Computed values

According to DFT-PBEsol, NaGaSTe (space group R3m) has a volume of the unit cell (hexagonal axes) of 354.3 Å³, a number of formula units Z of 3 and a volume per atom of 29.52 Å³. According to r²SCAN+SOC, CuGa2Te4 (space group P-42m) has a unit-cell volume of 207.1 Å³ and a number of formula units Z of 1. At the DFT (r2SCAN) level, tribarium tungstate (space group C2/m) shows a cell volume V (Z = 2) of 338.9 Å³ and a volume per atom of 16.95 Å³. At the DFT (r2SCAN) level, CdSb-type zinc monoarsenide shows a unit cell volume (16 atoms) of 310.9 Å³. According to DFT-PBEsol, calcium (space group I4/mmm) has a volume of the unit cell (2 atoms) of 80.80 Å³ and a volume per atom of 40.40 Å³. At the hybrid DFT (HSE06) level, AgAlSnSe4 (space group Imma) shows a volume of the unit cell of 673.4 Å³ and a number of formula units Z of 4. At the DFT-PBEsol level, HfTa2Ge4Si2 (space group P2) shows a volume of the conventional unit cell (Z = 1) of 141.9 Å³ and a volume per atom of 15.77 Å³. At the DFT (r2SCAN) level, Sr2RhIr4B4 (space group Fmmm) shows a volume of the unit cell of 636.7 Å³ and a number of atoms in the cell of 44.